DFT results

compound; theory; valence band discontinuity ΔEv (positive if higher in In0.75Al0.25P) [eV]; calculated bandgap of In0.75Al0.25P [eV]; calculated bandgap of ZnSe [eV]
In0.75Al0.25P/ZnSe on Ge(110); HSE06 + spin-orbit coupling; 0.480; 1.922; 2.319